First-principles data

compound & symmetry & theory & remark & net moment [μB/formula unit] \\
\hline
Hf2V6O19 & I4/m & HSE06 & - & 0.00 \\
ZnCuAl4O8 & F-43m & mBEEF & another spin order may be lower & 1.00 \\
Rb$_{3}$Al$_{11}$O$_{18}$ & Cm, No. 8 & r²SCAN+rVV10 & - & 0.00 \\
Ba2MoO4 & I4/mmm & r2SCAN & - & 0.00 \\